Simulation summary

r²SCAN run on Al1 As3 In5 P3 in P3m1 finished: cell volume V = 313.7 Å³, number of formula units Z = 1, volume per atom = 26.14 Å³
r2SCAN+rVV10 run on Au1 Cu1 Se1 in Pbcm finished: volume of the conventional unit cell (12 atoms) = 237.1 Å³
r2SCAN+D4 run on full-Heusler Ru2VGe finished: unit-cell volume = 212.8 Å³, number of atoms in the cell = 16
r²SCAN run on Al3 As2 Ga1 Sb2 in P3m1 finished: unit-cell volume = 208.6 Å³, number of formula units Z = 1
PET-OMat-S (machine-learned potential) run on SiO2 in I4/mmm finished: unit cell volume (24 atoms) = 427.7 Å³, volume per atom = 17.82 Å³
GFN1-xTB (tight binding) run on Ge3 Si8 Sn1 in P3m1 finished: unit cell volume = 278.8 Å³, number of formula units Z = 1
r²SCAN run on nickel monosilicide in Pmmn finished: conventional cell volume = 45.28 Å³, number of atoms in the cell = 4, volume per atom = 11.32 Å³
vdW-DF2 run on Sc5 Sn3 in P63/mcm finished: cell volume V = 396.3 Å³, number of atoms in the cell = 16
GGA-PBEsol run on Ca1 O5 V2 in Pmmn (remark: not the ground state) finished: unit cell volume = 198.8 Å³, number of formula units Z = 2
PET-OMat-S+D3(BJ) (machine-learned potential) run on cubic strontium fluoride finished: unit cell volume (12 atoms) = 197.5 Å³
HSE06 run on F6 Lu1 Rh1 in R-3 (remark: doubtful: it relaxed to a cell whose proportions differ from the given one's by over 8%) finished: unit cell volume (hexagonal axes) = 383.9 Å³, number of formula units Z = 3
r²SCAN run on Ni2 Sb1 Zn1 in Fm-3m finished: unit cell volume = 217.9 Å³, number of atoms in the cell = 16, volume per atom = 13.62 Å³
r²SCAN run on Al1 Ga1 Mg1 S2 Se1 Te1 in P1 finished: conventional cell volume = 179.0 Å³, number of formula units Z = 1
GGA-PBE run on TiCoNiAl in P4mm finished: volume of the unit cell (4 atoms) = 51.07 Å³
r²SCAN run on C4 Hf5 N1 in Immm finished: unit cell volume = 246.6 Å³, number of atoms in the cell = 20, volume per atom = 12.33 Å³
GGA-PBEsol run on Si3 Sn1 in Cm finished: unit cell volume = 370.9 Å³, number of formula units Z = 4